DFT results

We ran r2SCAN meta-GGA on AgPbF4 (I4/mcm) and found that its ⟨q_Bader⟩(Ag) is 1.24 e, its ⟨q_Bader⟩(Pb) is 1.66 e and its ⟨q_Bader⟩(F) is -0.73 e.
We ran r2SCAN meta-GGA on NaAu4Ga2 (P2_1/c) and found that its ⟨q_Bader⟩(Na) is 0.83 e, its ⟨q_Bader⟩(Au) is -0.52 e and its ⟨q_Bader⟩(Ga) is 0.63 e.
When Y2Rh5SnSi2 (P4/mbm) is calculated with r2SCAN meta-GGA, the ⟨q_Bader⟩(Y) is 1.75 e, the ⟨q_Bader⟩(Rh) is -0.97 e, the ⟨q_Bader⟩(Sn) is 0.34 e and the ⟨q_Bader⟩(Si) is 0.52 e.
We ran r²SCAN+rVV10 on Sr2MnNpSe5 (Cmc2_1) and found that its ⟨q_Bader⟩(Sr) is 1.53 e, its ⟨q_Bader⟩(Mn) is 1.08 e, its ⟨q_Bader⟩(Np) is 1.86 e and its ⟨q_Bader⟩(Se) is -1.20 e.
We ran r2SCAN meta-GGA on V2WCr6 (R-3) and found that its ⟨q_Bader⟩(V) is 0.47 e, its ⟨q_Bader⟩(W) is -0.88 e and its ⟨q_Bader⟩(Cr) is -0.01 e.
We ran r2SCAN meta-GGA on CoCr2SeS3 (Imm2) and found that its ⟨q_Bader⟩(Co) is 0.92 e, its ⟨q_Bader⟩(Cr) is 1.38 e, its ⟨q_Bader⟩(Se) is -0.80 e and its ⟨q_Bader⟩(S) is -0.96 e.
When Sr5Sn2Sb6 (Pbam) is calculated with r²SCAN+rVV10, the ⟨q_Bader⟩(Sr) is 1.41 e, the ⟨q_Bader⟩(Sn) is 0.19 e and the ⟨q_Bader⟩(Sb) is -1.24 e.
We ran r2SCAN meta-GGA on Rb2Rh2US6 (C2/m) and found that its ⟨q_Bader⟩(Rb) is 0.82 e, its ⟨q_Bader⟩(Rh) is 0.60 e, its ⟨q_Bader⟩(U) is 2.09 e and its ⟨q_Bader⟩(S) is -0.82 e.
We ran r²SCAN+rVV10 on CdAlBiTe (R3m) and found that its ⟨q_Bader⟩(Cd) is 0.51 e, its ⟨q_Bader⟩(Al) is 1.66 e, its ⟨q_Bader⟩(Bi) is -1.29 e and its ⟨q_Bader⟩(Te) is -0.87 e.
We ran r²SCAN+rVV10 on KTlZnCl4 (P21/m) and found that its ⟨q_Bader⟩(K) is 0.87 e, its ⟨q_Bader⟩(Tl) is 0.79 e, its ⟨q_Bader⟩(Zn) is 1.14 e and its ⟨q_Bader⟩(Cl) is -0.70 e.
When Ca2RhPt3Ge4 (P-4m2) is calculated with r2SCAN meta-GGA, the ⟨q_Bader⟩(Ca) is 1.45 e, the ⟨q_Bader⟩(Rh) is -0.49 e, the ⟨q_Bader⟩(Pt) is -1.20 e and the ⟨q_Bader⟩(Ge) is 0.30 e.
We ran r²SCAN+rVV10 on ZnBeTe2 (Cm) and found that its ⟨q_Bader⟩(Zn) is 0.58 e, its ⟨q_Bader⟩(Be) is 1.55 e and its ⟨q_Bader⟩(Te) is -1.07 e.
We ran r²SCAN+rVV10 on C10H9CuN2O8 (P-1) and found that its ⟨q_Bader⟩(N) is -0.86 e, its ⟨q_Bader⟩(H) is 0.51 e, its ⟨q_Bader⟩(Cu) is 0.69 e, its ⟨q_Bader⟩(C) is 0.63 e and its ⟨q_Bader⟩(O) is -1.23 e.
We ran r2SCAN meta-GGA on Sc3Ru3SiAs2 (P-62m) and found that its ⟨q_Bader⟩(Sc) is 1.61 e, its ⟨q_Bader⟩(Ru) is -0.82 e, its ⟨q_Bader⟩(Si) is 0.26 e and its ⟨q_Bader⟩(As) is -1.31 e.
We ran r²SCAN+U on Ca2CoIrO6 (P2_1/c) and found that its ⟨q_Bader⟩(Ca) is 1.61 e, its ⟨q_Bader⟩(Co) is 1.48 e, its ⟨q_Bader⟩(Ir) is 2.22 e and its ⟨q_Bader⟩(O) is -1.15 e.
When ZnMoF6 (P-31c) is calculated with r²SCAN+U, the ⟨q_Bader⟩(Zn) is 1.57 e, the ⟨q_Bader⟩(Mo) is 2.66 e and the ⟨q_Bader⟩(F) is -0.71 e.